Simulation summary

Ba4NaO12Sb3 [Im-3m], V_Na; r²SCAN with HSE06 band edges (remark: further charges may be stable); emission width at 300 K (electron capture at charge 0) 0.66 eV
AgK2O9Sb3 [Pn-3], Sb_Ag; r²SCAN with HSE06 band edges (remark: further charges may be stable); emission width at 300 K (hole capture at charge +1) 0.56 eV
Ca2ZnO3 [Cmc21], Li on Zn's site; r²SCAN with HSE06 band edges; emission width at 300 K (electron capture at charge 0) 0.64 eV
AgLa3S7Si [P63], S_Si; r²SCAN with HSE06 band edges; emission width at 300 K (hole capture at charge -1) 0.49 eV
cation-ordered rocksalt lithium orthoniobate, O_i; HSE06; emission width at 300 K (electron capture at charge +1) 0.95 eV
Si2ON2 [Cmc21], W on Si's site; HSE06; emission width at 300 K (electron capture at charge +1) 0.76 eV
Na2O7Sb4 [C2/c], Sn_Sb, on the 8f position with (x, y, z) = (0.14, 0.25, 0.68); r²SCAN with HSE06 band edges; emission width at 300 K (electron capture at charge 0) 0.65 eV
beta-Si3N4 [P63/m], Ti on Si's site; HSE06 (remark: further charges may be stable); emission width at 300 K (hole capture at charge -1) 0.68 eV